DFT results

[r²SCAN+U] Na3Co(CO3)(PO4) (space group P21) (remark: without LO-TO splitting): maximum zone-center phonon frequency (no LO-TO splitting) = 1538 cm-1
[DFT (r2SCAN)] InIrMgZr (space group F-43m), -1.5% uniaxial strain along [110] (remark: without LO-TO splitting): maximum zone-center phonon frequency (no LO-TO splitting) = 298 cm-1
[BLYP] face-centered cubic platinum, -2.4% uniaxial strain along [001]: D(E) averaged from about 0.2 eV below to about 0.2 eV above EF = 2.032 states/eV per atom, Fermi velocity averaged over the Fermi surface = 3.736 10⁵ m/s, E(ε) − E(0) = 2.144 meV per atom, σ_uniaxial (tensile > 0) = -1.761 GPa
[r²SCAN+rVV10 with HSE06 band edges] Au2O(SeO3)2 (space group Pba2), O vacancy, site 2a at 0 0 0.69, in equilibrium with the phases into which the crystal would decompose: formation energy with the Fermi level at midgap = 0.78 eV
[r²SCAN+rVV10] Cs4RbK3Br8 (space group R-3m): Vzz at the Rb nucleus = 1.62 ×10²¹ V/m², EFG asymmetry parameter η at the Rb site = 0.00, magnitude of e²qQ/h at the Rb site = 5.23 MHz, highest ν_NQR(Rb) = 2.62 MHz, Vzz at the K nucleus = 0.49 ×10²¹ V/m², EFG asymmetry parameter η at the K site = 0.37
[r²SCAN+rVV10] SeTe (space group I4/mmm): total DOS at the Fermi energy calculated with SOC = 0.35 per eV per atom
[DFT (r2SCAN)] CPtZr3 (space group Imma): interband contribution to ε2 at 0.5 eV = 32, interband contribution to ε2 at 0.75 eV = 26, interband contribution to ε2 at 1 eV = 24, interband contribution to ε2 at 1.25 eV = 27, interband contribution to ε2 at 1.5 eV = 24, interband contribution to ε2 at 2 eV = 16
[DFT (r2SCAN)] CuScSe2 (space group C2/m): me* (16° from a*) = 0.31 m0, me*[010] = 0.50 m0, effective mass of electrons at an angle of 16° to the crystallographic c axis = 1.7 m0